crystal; space group; theory; result
Sn2Ge9Pb; No. 156; optB88-vdW; "conventional cell volume (Z = 1) 334.1 Å³; volume per atom 27.84 Å³"
CaMgIn2I6; Pm; rVV10; cell volume V (10 atoms) 392.7 Å³
BiTe; Fm-3m; PET-MAD-S 1.6 (machine-learned potential); "unit cell volume 269.3 Å³; number of atoms in the cell 8"
Ag2PtBr6; R-3; rev-vdW-DF2; "unit-cell volume (hexagonal axes) 710.6 Å³; number of formula units Z 3; volume per atom 26.32 Å³"
BaSrTa2O6; Amm2; PBE; conventional cell volume (20 atoms) 273.4 Å³
Pb4HgS5; No. 166; r2SCAN; "unit cell volume (hexagonal axes) 762.3 Å³; number of formula units Z 3; volume per atom 25.41 Å³"
Rb2NaTa3S9; No. 164; PBEsol; "volume of the unit cell 334.1 Å³; number of atoms in the cell 15"
rhombohedral WS2; -; rev-vdW-DF2; cell volume V (hexagonal axes, 9 atoms) 162.5 Å³
Eu2O2S; No. 164; SevenNet-l3i5 (machine-learned potential); unit cell volume (5 atoms) 91.01 Å³
CuMn2Se4; C2/m; r2SCAN; conventional cell volume (14 atoms) 273.5 Å³
4H-ZnS; -; Stillinger-Weber (force field); "unit cell volume (8 atoms) 157.9 Å³; volume per atom 19.74 Å³"
Li2Nb2CN2; No. 186; r2SCAN; "unit-cell volume 137.8 Å³; number of atoms in the cell 14"
PtCu5Al2; R-3m; r2SCAN; "unit-cell volume (hexagonal axes) 301.9 Å³; number of formula units Z 3"
ScZrTa4C4; No. 166; r2SCAN; "unit cell volume (hexagonal axes) 403.2 Å³; number of atoms in the cell 30"
Cs2AlH5; No. 107; r2SCAN; cell volume V (80 atoms) 1644 Å³
Bi3SbTe2; C2/c; r²SCAN+rVV10; cell volume (24 atoms) 782.4 Å³